Boltzmann equation in r2SCAN+U gives monoclinic Fe2P2O7 in #14 (remark: without scattering by spins) a ratio of the best direction's lattice thermal conductivity to the worst's at 300 K by the Boltzmann equation in r2SCAN+U of 1.55, a lattice thermal conductivity in its worst direction at 300 K by the Boltzmann equation in r2SCAN+U of 1.37 W/(m K) and a mean lattice thermal conductivity in r2SCAN+U at 300 K of 1.70 W/(m K).